formula, space group, system, method, calculated bandgap [eV]
CuFeBr2I2, "P1, no. 1", -2% biaxial strain in the (010) plane, DFT-HSE06, 2.00
MgS, F-43m, -, DFT (LDA), 3.20
K2GeTe5, "I4/mcm, no. 140", -, r2SCAN+rVV10, 0.34
CoCuAl, I4mm, +0.75% uniaxial strain along [100], DFT (LDA), 0.00
Sr2MnSnO6, "I4/m, no. 87", +1.2% biaxial strain in the (001) plane, DFT-HSE06, 1.84
ZnWO4, P2/c, on the r2SCAN structure, r2SCAN with spin-orbit coupling, 3.28
Ba5Ga6O14, "P2_1/c, no. 14", -, DFT-HSE06, 4.75
Li4HCl2Br, "P2/m, no. 10", -, PBEsol0, 5.58
Cd2HgZnTe4, "P3m1, no. 156", -, DFT-HSE06, 1.07
K2LaNb5O15, P4/mbm, -, DFT-HSE06, 3.34
CdMnSnS4, Imma, -, DFT-HSE06, 0.58
LaPt2InSi, "P4/nmm, no. 129", -, DFT-HSE06, 0.00
CaFe5Si3, "Cmcm, no. 63", -, DFT-HSE06, 0.00
Ti4AlN2, "Cmcm, no. 63", -, DFT-r2SCAN, 0.00
Zn7Ga24O4N26, Imm2, -, DFT-HSE06, 2.21
Sc6Au4AlIn, I4/mmm, -, DFT-HSE06, 0.00
TiRh2Al3, "P4/mmm, no. 123", "+1.5% biaxial strain in the (001) plane, other dimensions held", HISS, 0.00
FeBi2F8, "C2/m, no. 12", -, PBEsol+DMFT, 3.40
Zr6SiGe5, "C2, no. 5", -, DFT (LDA), 0.00
La2Hf2SiO9, "C2/m, no. 12", on the lattice of La2Ti2SiO9, DFT-PBEsol, 3.81
Hf3Ga2Sb, "Pbcm, no. 57", -, DFT-r2SCAN, 0.00
Zn5SnSi, "P4/mmm, no. 123", -, DFT-r2SCAN, 0.00
PtCd2Ga, "P6_3/mmc, no. 194", -, DFT-r2SCAN, 0.00
Pb2CdO2Cl2, "C2/m, no. 12", -, r2SCAN+rVV10, 2.73
SrAg2In, "F-43m, no. 216", -, vdW-DF3-opt2, 0.00
TiV4Cr, P21/m, -, DFT-r2SCAN, 0.00
Ti2V2N3, "C2/m, no. 12", -, DFT-HSE06, 0.00
Sc12MgCo5, Immm, -, DFT-r2SCAN, 0.00
YTaAs, "I4/mmm, no. 139", "+2.25% biaxial strain in the (001) plane, other dimensions held", DFT-HSE06, 0.00
VSbO2Br, "P2_1/m, no. 11", -, DFT-HSE06, 2.99
CaZnIn, C2/m, -, DFT-r2SCAN, 0.00
MgTl2SiTe3Se, "Cm, no. 8", -, AM05, 0.60